We ran r2SCAN on the (001) surface of TiNb4 intermetallic (Fmmm) (Nb termination above Nb, Nb and Nb) and found that its WF is 4.59 eV.
When the (10-1) surface of ZrNb2C2 (C2/c) is calculated with r2SCAN, the WF is 3.97 eV.
When the (110) surface of silver bismuth cadmium oxide Ag3BiCd2O6 (C2/m) (half a plane of Ag termination above O) is calculated with r2SCAN, the WF is 5.37 eV.
When the (010) surface of palladium tin selenide PdSnSe2 (Pmn21) is calculated with r2SCAN+rVV10, the WF is 5.16 eV.